Simulation summary

crystal  space group  functional  remark  result  lab value
lanthanum yttrium sulfide (LaYS3)  P21/m  DFT-r2SCAN  -  isochoric heat capacity (50 K) 30.5 J/(mol K); isochoric heat capacity (100 K) 73.0 J/(mol K); isochoric heat capacity (200 K) 106.5 J/(mol K); isochoric heat capacity (298 K) 116.0 J/(mol K); isochoric heat capacity (600 K) 122.5 J/(mol K); isochoric heat capacity (1000 K) 124.0 J/(mol K)  -
AsBa2F2SbZn2  P4mm  DFT-r2SCAN  -  vibrational entropy (50 K) 43.2 J/(mol K); vibrational entropy (100 K) 120.0 J/(mol K); vibrational entropy (200 K) 234.4 J/(mol K); vibrational entropy (298 K) 308.8 J/(mol K); vibrational entropy (600 K) 444.8 J/(mol K); vibrational entropy (1000 K) 546.4 J/(mol K)  -
amorphous Ni57W43  -  DFT-r2SCAN  a learned potential made the glass; some cells are partly ordered  states at Fermi level 0.84 per eV per atom; bare Sommerfeld coefficient 2.4 ×10⁻⁴ k_B/K per atom  -
Fe5B2Si  I4/mcm  PBEsol+DMFT  -  electronic heat capacity coefficient γ 94.80 mJ/(mol K²)  -
NTeU  P4/nmm  DFT-r2SCAN  -  energy above hull 0.0 meV/atom; cohesive energy 5.62 eV/atom; states at Fermi level 0.55 per eV per atom; unenhanced Sommerfeld coefficient 3.87 mJ/(mol K²); density 9.60 g/cm³; formation energy with spin-orbit coupling -1.505 eV/atom  density 10.24 g/cm³ (PbFCl type, measured directly, not X-ray density, direct density measurement)
W3MoTe6Se2  P-6m2  r2SCAN+rVV10  -  vibrational entropy (50 K) 48 J/(mol K); vibrational entropy (100 K) 146 J/(mol K); vibrational entropy (200 K) 310 J/(mol K); vibrational entropy (298 K) 420 J/(mol K); vibrational entropy (600 K) 623 J/(mol K); vibrational entropy (1000 K) 774 J/(mol K)  -
La2Ni3Rh  R-3m  DFT-r2SCAN  -  energy above hull 42 meV/atom; cohesive energy 4.95 eV/atom; states at Fermi level 0.67 per eV per atom; unenhanced Sommerfeld coefficient 9.48 mJ/(mol K²); density 9.16 g/cm³  -
AsBInP  P3m1  DFT-PBEsol  -  entropy at 298.15 K 103.44 J/(mol K)  -
Bi3O7Pt  C2221  DFT-r2SCAN  -  energy above hull 50 meV/atom; cohesive energy 4.00 eV/atom; states at Fermi level 0.30 per eV per atom; unenhanced Sommerfeld coefficient 7.8 mJ/(mol K²); density 9.97 g/cm³; formation energy with spin-orbit coupling -0.929 eV/atom  -
Ca2IrB  R3m  r2SCAN+rVV10  -  energy above hull 34 meV/atom; cohesive energy 5.01 eV/atom; states at Fermi level 0.55 per eV per atom; unenhanced Sommerfeld coefficient 5.16 mJ/(mol K²); density 5.26 g/cm³; formation energy with spin-orbit coupling -0.420 eV/atom  -
As2BaCaPt2  P-3m1  DFT-r2SCAN  -  energy above hull 27 meV/atom; cohesive energy 4.66 eV/atom; states at Fermi level 0.62 per eV per atom; unenhanced Sommerfeld coefficient 8.76 mJ/(mol K²); density 8.39 g/cm³; formation energy with spin-orbit coupling -1.102 eV/atom  -
a-Ti0.46Ta0.15Zr0.15P0.24  -  DFT-r2SCAN  a learned potential made the glass  states at Fermi level 0.82 per eV per atom; bare Sommerfeld coefficient 2.3 ×10⁻⁴ k_B/K per atom  -
B2Ca2GaRh5  P4/mbm  DFT-r2SCAN  -  energy above hull 3 meV/atom; cohesive energy 5.34 eV/atom; states at Fermi level 0.28 per eV per atom; unenhanced Sommerfeld coefficient 6.5 mJ/(mol K²); density 8.25 g/cm³  -
Ag5La5Zn2  C2/m  DFT-r2SCAN  -  energy above hull 52 meV/atom; cohesive energy 3.34 eV/atom; states at Fermi level 0.85 per eV per atom; unenhanced Sommerfeld coefficient 24.0 mJ/(mol K²); density 7.15 g/cm³  -
Ir3Nb4Pt  P2/m  DFT-r2SCAN  -  energy above hull 0.0 meV/atom; cohesive energy 7.22 eV/atom; states at Fermi level 0.76 per eV per atom; unenhanced Sommerfeld coefficient 14.32 mJ/(mol K²); density 14.91 g/cm³; formation energy with spin-orbit coupling -0.619 eV/atom  -
Co5Cu3  R-3m  PBEsol+DMFT  -  electronic heat capacity coefficient γ 173.60 mJ/(mol K²)  -